Simulation summary

BaSiN2 in Cmce, N vacancy, site 8f at 0 0.1 0.42, in the growth that favours it most by r²SCAN with HSE06 band edges => E_form (EF at midgap) 1.44 eV
BSi2P in I-42d, (110) surface, d_slab = 12.3 Å by r2SCAN meta-GGA => average nearest-neighbor distance 2.039 angstrom, film thickness (nucleus to nucleus) 10.96 angstrom, separation of the closest pair of atoms 1.885 angstrom
MgHg3S4 in P-43m, cerium at the mercury position by r²SCAN+rVV10 with HSE06 band edges (remark: further charges may be stable) => emission FWHM at 300 K for electron capture in charge state +2 0.30 eV
BaMoF6 in R-3 by r²SCAN+U => effective mass of holes in the a–b plane 20 mₑ, hole eff. mass (c direction) 12 mₑ
Ta2PtSe6 in P-31m by r²SCAN+D4 => energy of exfoliation 17.2 meV Å⁻², exfoliation energy without dispersion correction 4.19 meV Å⁻²
AgMg2GaTe4 in I-42m, holes by r²SCAN + spin-orbit coupling => 600 K Seebeck coefficient when doped to 1e+18 carriers per cubic centimeter 604 uV/K, 600 K Seebeck coefficient when doped to 1e+19 carriers per cubic centimeter 408 uV/K, 600 K Seebeck coefficient when doped to 1e+20 carriers per cubic centimeter 223 uV/K, 600 K Seebeck coefficient when doped to 1e+21 carriers per cubic centimeter 82 uV/K
MgMnVF6 in P42nm by r²SCAN+U => bandgap pressure coefficient αP 12.8 meV/GPa, calculated dE_g/d ln V -1.30 eV, calculated hydrostatic deformation potential of the lowest direct gap (dE/d ln V) -0.69 eV, logarithmic derivative of the magnetic moment with respect to volume 0.06, bulk modulus B 102 GPa
La2Au3Ga6 in P-62m by r2SCAN meta-GGA => Re(ε) at 633 nm 1.1, imaginary relative permittivity (2nk) at 633 nm 22